When LaLiO4Ti (#107) is calculated with hybrid DFT (HSE06), the theoretical smallest direct gap is 4.14 eV, the D_calc is 4.87 g/cm³ and the energy relative to the most stable decomposition products is 118 meV/atom.

When AlB2-type B2Lu is calculated with DFT (PBEsol) (remark: without LO-TO splitting), the highest phonon wavenumber at q = 0 (without LO–TO splitting) is 699 1/cm.

We ran r2SCAN linear response on O4Sr2Tc (#139) and found that its width of the magnon spectrum calculated by linear response is 216 meV, its paramagnetic Curie temperature θp from linear-response theory is -995 K and its spin-wave velocity (linear response) is 93.0 km/s.

When BaRa5 (#65) (wavelength: 633, thickness: 10) is calculated with DFT (r2SCAN), the smallest principal value of ħω_p is 2.57 eV, the reflectivity at 633 nm is 57 %, the plasmonic quality factor −ε1/ε2 at 633 nm is 0.45, the color coordinate L* is 84, the redness (a*) is -7 and the b* is 4.